Simulation summary

Crystal & Space group & Functional & Result \\
\hline
Ag2GaBS4 & I-4 & DFT-r2SCAN & cell volume V (16 atoms) 300.4 Å³ \\
K2CoMnS4 (potassium cobalt manganese sulfide) & C2, no. 5 & DFT-r2SCAN & volume of the conventional unit cell (16 atoms) 392.0 Å³; volume per atom 24.50 Å³ \\
Co5Al3 & P3m1 & DFT (LDA) & cell volume V (Z = 1) 91.53 Å³; volume per atom 11.44 Å³ \\
NbCuAg intermetallic & P6_3/mmc, no. 194 & MACE-MPA-0 (machine-learned potential) & unit-cell volume (6 atoms) 93.78 Å³ \\
ideal β-cristobalite germanium dioxide & - & MACE-MPA-0+D3(BJ) (machine-learned potential) & cell volume (24 atoms) 509.5 Å³; volume per atom 21.23 Å³ \\
B2NP & P-6m2, no. 187 & rev-vdW-DF2 & volume of the unit cell 48.74 Å³; number of formula units Z 1 \\
Ni2In-type Zr2Al & - & DFT-PBEsol & conventional cell volume 119.5 Å³; number of formula units Z 2 \\
Bi4SO3Te2 & C222, no. 21 & DFT-PBEsol & volume of the unit cell 430.9 Å³; number of formula units Z 2 \\